Simulation summary

hexagonal MgZn (space group No. 187) by PBEsol => volume of the conventional unit cell 34.36 Å³, number of formula units Z 1
monoclinic V3SiGe5 (space group No. 5) by PET-OMat-S (machine-learned potential) => volume of the unit cell (Z = 2) 260.8 Å³, volume per atom 14.49 Å³
rhombohedral lutetium carbodiimide (space group No. 155) by r2SCAN => volume of the unit cell (hexagonal axes, Z = 3) 500.3 Å³
rhombohedral Te3Se5O18 (space group No. 146) by MACE-MPA-0+D3(BJ) (machine-learned potential) => unit cell volume (hexagonal axes, 78 atoms) 1067 Å³
hexagonal ordered Mg0.5Hg0.5O (space group No. 194) by PBEsol => cell volume (8 atoms) 106.7 Å³
tetragonal lithium scandium oxide (space group No. 141) by r2SCAN => unit-cell volume (Z = 4) 162.1 Å³
tetragonal ZnSn (space group No. 119) by PBE => conventional cell volume (Z = 2) 92.52 Å³
InAl6P7 (space group Imm2) by PBEsol => unit cell volume 590.2 Å³, number of formula units Z 2
orthorhombic ordered Ga0.75In0.25N (space group No. 26) by GFN1-xTB (tight binding) => volume of the unit cell (16 atoms) 221.9 Å³
trigonal InGaAlAs3 (space group No. 156) by PBE => cell volume (Z = 1) 154.9 Å³, volume per atom 25.81 Å³
delafossite silver indium oxide by HSE06 => cell volume (hexagonal axes) 178.3 Å³, number of atoms in the cell 12, volume per atom 14.86 Å³
monoclinic YMg11Rh (space group No. 12) by r2SCAN => unit cell volume (26 atoms) 570.4 Å³, volume per atom 21.94 Å³
cubic HfNbF6 (space group No. 225) by r2SCAN (remark: doubtful: a missing or small moment may come from starting with too little spin, or none) => cell volume V (Z = 4) 573.3 Å³
tetragonal Ti5Ir4Al (space group No. 123) by PET-OMat-S (machine-learned potential) => unit cell volume 153.6 Å³, number of atoms in the cell 10
tetragonal Zr3ScCd4 (space group No. 107) by PBEsol => unit cell volume 339.2 Å³, number of formula units Z 2
tetragonal BaNi4Si4 (space group No. 87) by r2SCAN => unit cell volume 273.4 Å³, number of formula units Z 2, volume per atom 15.19 Å³
MoP (space group P-6m2) by LDA => conventional cell volume (Z = 1) 27.95 Å³, volume per atom 13.98 Å³
tetragonal CaZn2Al2 (space group No. 129) by PBEsol => cell volume V (Z = 2) 188.6 Å³
monoclinic GaYN2 (space group No. 8) by PET-MAD-S 1.6 (machine-learned potential) => volume of the unit cell (Z = 4) 223.7 Å³
triclinic KNaSb2Se2S2 (space group No. 1) by r2SCAN+rVV10 => unit cell volume (8 atoms) 229.4 Å³
orthorhombic Y2InGe (space group No. 38) by r2SCAN+SOC => unit-cell volume (8 atoms) 203.4 Å³
rhombohedral InGaO3 (space group No. 167) by PBE => cell volume (hexagonal axes) 337.3 Å³, number of formula units Z 6
1T-PtSe2 (space group P-3m1) by r2SCAN+rVV10 (remark: doubtful: it relaxed to a cell whose proportions differ from the given one's by over 8%) => unit cell volume 63.72 Å³, number of atoms in the cell 3, volume per atom 21.24 Å³
monoclinic Pd4AgO8 (space group No. 12) by PBEsol => cell volume V 354.8 Å³, number of atoms in the cell 26, volume per atom 13.65 Å³
ZrTa5C3Ge3 (space group P3m1) by MACE-MPA-0 (machine-learned potential) => volume of the unit cell (12 atoms) 209.3 Å³, volume per atom 17.44 Å³
hexagonal PuPdPH (space group No. 187) by r2SCAN => cell volume V (4 atoms) 60.16 Å³
hcp metallic lithium (space group No. 194) by LAK => unit-cell volume (2 atoms) 41.96 Å³
tetragonal Pb2HfTiO6 (space group No. 99) by PBE => unit-cell volume 139.9 Å³, number of atoms in the cell 10
orthorhombic Ba2YInTe5 (space group No. 36) by r2SCAN+rVV10 => volume of the unit cell 1304 Å³, number of formula units Z 4
TaNbRu3 (space group Cmcm) by PET-MAD-S 1.6 (machine-learned potential) => unit-cell volume (20 atoms) 313.7 Å³, volume per atom 15.68 Å³
monoclinic RuNi3Si4 (space group No. 6) by PBE => unit cell volume (Z = 1) 100.9 Å³, volume per atom 12.61 Å³
monoclinic Ta2NbW2C5 (space group No. 12) by PET-OMAD-S (machine-learned potential) => conventional cell volume (Z = 2) 213.9 Å³